## rhombohedral MgZr6O12 in R-3
r2SCAN meta-GGA results
J_s: 0.10 T
electron spin polarisation at ε_F: 59 %

## Tl2PbCu(NO2)6 in Fmmm, (010) surface, ending in half a plane of Tl2O4 over N
r2SCAN meta-GGA results
vertical relaxation of surface thallium (negative towards the centre of the slab): -0.34 angstrom
vertical relaxation of surface oxygen (negative towards the centre of the slab): -0.05 angstrom

## monoclinic Ta2PdS6 in C2/m, point defect Cl(S), crystallographic site 4i, (x, y, z) = (0.34, 0, 0.46)
HSE06 hybrid DFT results
(+/0) charge transition level above the VBM: 0.29 eV
(+/0) charge transition level below the CBM: 0.02 eV

## orthorhombic Y3Cu4Ge4 in Immm
r2SCAN meta-GGA results
temperature coefficient of resistance (TCR) at room temperature: 0.36 % per K
electrical resistivity at 77 K: 3.3 micro-ohm cm
8 nm wire resistivity at room temperature along the best of three axes: 31 micro-ohm cm
current-weighted electron mean free path at room temperature: 16 nm
τ_Drude (300 K): 23 fs
electronic heat conductivity λ_e at room temperature by the Wiedemann–Franz–Lorenz law: 35 W/(m K)

## monoclinic Ag3UCl2F6 in C2/m
r2SCAN+U results
onset of opposite-spin states below the top of the valence band: 0.00 eV
onset of opposite-spin states above the bottom of the conduction band: 0.06 eV

## orthorhombic Zr2Cu2Ga3 in Cmcm
r2SCAN meta-GGA results
CIELAB lightness L*: 77
CIELAB a* (+ red, − green): 1
colour coordinate b*: 5
C* (CIELAB color): 5

## Y10Mn13C18 in I-43m
r2SCAN meta-GGA results
bulk modulus K: 142 GPa

## cubic TiVWMo in F-43m
r2SCAN meta-GGA results
calculated band gap with SOC: 0.00 eV